Crystal	Space group	Method	Surface formation energy [J m-2]
(2-1-13) Hf2Te3 surface	R-3	r2SCAN+rVV10	0.7